ZrSiO4 (I41/amd, no. 141), pair made of F substituting for O and a vacant Si site; HSE06 (remark: F_O–v_Si can rearrange into a lower defect); transition level ε(0/3−) measured from the VBM: 2.65 eV; transition level ε(0/3−) measured down from the CBM: 3.80 eV
hexagonal La2O3 (P-3m1, no. 164), pair made of Hf substituting for La and Hf substituting for La; HSE06; transition level ε(2+/0) measured from the VBM: 4.61 eV; transition level ε(2+/0) measured down from the CBM: 0.70 eV
stannite-type CuZn2GaS4, vacant Cu site; HSE06; acceptor ionization energy (0/−): 0.11 eV; transition level ε(0/−) measured down from the CBM: 2.52 eV
celestine (SrSO4) (Pnma, no. 62), Cl substituting for O, Wyckoff site 4c, atomic coordinates 0.2, 0.25, 0.54; r2SCAN with HSE06 band edges; acceptor ionization energy (0/−): 3.91 eV; transition level ε(0/−) measured down from the CBM: 4.18 eV